Within MS2, NiYSi3 (Cmmm) is found to have an E_f of -0.6 eV atom⁻¹.

Within r2SCAN+SOC, InCu3 (Pmmn) (remark: doubtful: it includes the strain energy of another functional's geometry) is found to have an E_f of 0.0 eV atom⁻¹.

MgNH (magnesium imide) (P6/m) was studied in r2SCAN, where its E_f equals -0.7 eV atom⁻¹.

Within optPBE-vdW, CoV3Hf2 (R-3m) is found to have an E_f of -0.2 eV atom⁻¹.